First-principles data

compound	space group	method	remark	net moment per formula unit [μB]
MgZnS2	Pna21	r²SCANh	-	0.00
Zr3ZnC	Cmcm	r2SCAN	-	0.00
ThTeI2	C2/m	r²SCAN+D4	-	0.00
CaBeO2	P212121	r2SCAN	-	0.00
Lu2SnI2	P-3m1	r²SCAN+rVV10	-	0.00
Sc4Se5	P-1	r²SCAN+rVV10	-	0.00
GdCr2Si2	I4/mmm	r2SCAN	another spin order may be lower	13.48
NiMnVO5	C2/c	r²SCAN+U	-	2.0
Y7Ta3O18	P-1	r²SCANh	-	0.00
LiLaSe2	P21/c	r2SCAN	-	0.00
TiTe4	P4/mcc	r2SCAN	-	0.00
Rb2BaPb	Fm-3m	r²SCAN+rVV10	-	0.00